DFT results

Crystal; Symmetry; Case; Functional; Result
SrBi₅O₉; P1; -; r2SCAN+rVV10; "energy cost of exfoliation per unit area (ΔE_exf) 31.3 meV/Å^2; exfoliation energy 57 meV per atom; exfoliation energy E_exf with the layer frozen at its bulk geometry 42.0 meV/Å^2; work function difference ΔΦ between the two faces of the monolayer 0.69 eV"
CdZn₃O₄; P3m1; 300 K; DFT-r2SCAN; "median vg (heat carriers, lowest-κ direction) 2.1 km s⁻¹; median heat-carrier lifetime in the least thermally conductive direction 27 ps"
cadmium oxyorthosilicate; P4/nmm; O interstitial (Oᵢ); r2SCAN with HSE06 band edges; "number of unpaired electrons in the +1 charge state 1; number of unpaired electrons in the 0 charge state 0.00"
Zr₂Pt₂GaSb; I-42d; 600 K; DFT-r2SCAN; "phononic part of the thermal conductivity 5.9 W/(m K); isotope-pure lattice thermal conductivity (LTC) 6.0 W/(m K); lattice thermal conductivity of a polycrystal with 100 nm grains 4.0 W/(m K); thermal diffusivity of the lattice 3.0 mm²/s; heat capacity at constant volume (Cv) 1.97 MJ/(m³ K); heat-capacity-weighted anharmonic linewidth-to-frequency ratio in percent 0.93"